DFT results

TaCuS$_2$ [P6$_3$mc] was studied in DFT (r2SCAN), where its unit cell volume equals 129.5 Å³ and its number of formula units Z equals 2. Within DFT (r2SCAN), Ti$_6$CSb [R$\bar{3}$] is found to have a unit cell volume (hexagonal axes, Z = 3) of 389.6 Å³. Within CHGNet 0.3.0+D3(BJ) (machine-learned potential), CTe$_2$ [P4$_2$/mnm] is found to have a unit cell volume (6 atoms) of 203.2 Å³ and a volume per atom of 33.87 Å³. Mg$_3$S$_2$Te [P6$_3$mc] was studied in DFT (PBEsol), where its unit cell volume (12 atoms) equals 308.5 Å³ and its volume per atom equals 25.71 Å³. Within DFT (r2SCAN), Li$_4$TeO$_5$ [P$\bar{1}$] is found to have a unit cell volume (20 atoms) of 181.6 Å³. Within DFT (r2SCAN), Au [Im$\bar{3}$m] is found to have a unit cell volume of 35.34 Å³, a number of atoms in the cell of 2 and a volume per atom of 17.67 Å³. Within r²SCAN+rVV10, RbCaBr3 [Pnma] is found to have a unit cell volume of 654.2 Å³ and a number of atoms in the cell of 20. bcc Cs was studied in hybrid DFT (HSE06), where its unit cell volume (2 atoms) equals 242.2 Å³ and its volume per atom equals 121.1 Å³.